According to r²SCAN, Mo2Fe (space group I4/mcm) has a real permittivity ε′ at 633 nm of 3.6 and an optical dielectric constant (imaginary part, 633 nm) of 36.

At the r²SCAN level, Fe$_4$TiSc (space group F-43m) shows a real permittivity ε′ at 633 nm of -5.9 and an optical dielectric constant (imaginary part, 633 nm) of 32.

At the r²SCAN level, Sn$_2$Au$_9$Sr (space group R-3m) shows a real permittivity ε′ at 633 nm of -8.8 and an optical dielectric constant (imaginary part, 633 nm) of 15.

According to r²SCAN, Hg$_4$BaF$_{12}$ (space group Im-3m) has a real permittivity ε′ at 633 nm of 0.22 and an optical dielectric constant (imaginary part, 633 nm) of 0.50.

At the r²SCAN level, GaRhNb$_{14}$ (space group Cmmm) shows a real permittivity ε′ at 633 nm of -9.6 and an optical dielectric constant (imaginary part, 633 nm) of 26.

At the r²SCAN level, La3Cu2Ga (space group Cmmm) shows a real permittivity ε′ at 633 nm of -4.3 and an optical dielectric constant (imaginary part, 633 nm) of 20.

According to r²SCAN, Tl$_3$Ho (space group Pm-3m) has a real permittivity ε′ at 633 nm of -21 and an optical dielectric constant (imaginary part, 633 nm) of 18.

According to r²SCAN, V$_3$TaC$_2$ (space group Imma) has a real permittivity ε′ at 633 nm of 3.0 and an optical dielectric constant (imaginary part, 633 nm) of 21.